Calculated properties

Within r²SCAN+rVV10, Li8Ag4BiSb3 (space group P-43m) is found to have a cell volume of 290.6 Å³ and a number of atoms in the cell of 16. Within PET-MAD-S 1.6 (machine-learned potential), Ag5CdSn2 (space group Pmm2) is found to have a cell volume of 155.4 Å³, a number of formula units Z of 1 and a volume per atom of 19.42 Å³. Within r2SCAN meta-GGA, BaSrCa5Bi2SiO6 (space group Cm) is found to have a cell volume of 647.4 Å³ and a number of formula units Z of 2. Within r²SCAN+rVV10, K2SiSeS2 (space group C2/m) is found to have a cell volume (Z = 4) of 661.7 Å³.